Calculated properties

Within DFT (r2SCAN), Be [P6₃/mmc, No. 194] (uniaxially strained by -1.2% along [0001]) is found to have a resistivity times mean free path, ρλ (along c) of 24.31 10⁻¹⁶ Ω m², an energy relative to the unstrained cell of 1.550 meV/atom and a uniaxial stress, positive in tension of -4.972 GPa.

Within DFT-PBEsol, hexagonal close-packed La is found to have a resistivity times mean free path, ρλ (along c) of 7.397 10⁻¹⁶ Ω m².